First-principles data

1. MgCu2SiSe4 (Pmn21), +6.75% shear strain between [010] and [100]: DFT-PBEsol (remark: doubtful) static relative permittivity 10.6
2. schafarzikite-type MnSb2O4: r2SCAN+U and HSE06 static relative permittivity 10.2
3. MgTi2VO6 (R3): r2SCAN+U and HSE06 static relative permittivity 25.8
4. Ca4BiPO (I4mm): DFT-r2SCAN static relative permittivity 20.5